{"compound": "TiNbCu", "space_group": "P4/nmm, tetragonal", "method": "r2SCAN", "volume of the unit cell (Z = 2) [Å³]": 92.76, "volume per atom [Å³]": 15.46}
{"compound": "Si3Ge2Sn", "space_group": "P3m1", "method": "PBEsol", "volume of the unit cell [Å³]": 276.9, "number of formula units Z": 2}
{"compound": "CH4N2O", "space_group": "Pnma, orthorhombic", "method": "r2SCAN+D3(BJ)-ATM+SOC", "volume of the unit cell [Å³]": 256.1, "number of atoms in the cell": 32}
{"compound": "Mo2Ge", "space_group": "P-3m1", "method": "MS2", "volume of the unit cell [Å³]": 45.37, "number of formula units Z": 1}